We ran r2SCAN+rVV10 on BaPbSi2O6 (P21, monoclinic) and found that its net moment per formula unit is 0.00 μB.
When lead telluride (PbTe) (P-6m2, hexagonal) is calculated with r2SCAN+rVV10, the total spin moment per formula unit is 0.00 μB.
When CsLaBe4N4 (P4/mcc, tetragonal) is calculated with r2SCAN+rVV10, the total magnetization per formula unit is 0.00 μB.
When W3Ru3C (Fd-3m, cubic) is calculated with r²SCAN, the net magnetic moment is 0.00 μB per formula unit.